Computed values

## 1L BiOI/Ag(110)
r²SCAN+rVV10 results
W$_{ad}$ (unrelaxed): 0.518 J/m²
height of the monolayer above the substrate surface: 2.653 Å
contact work function: 4.170 eV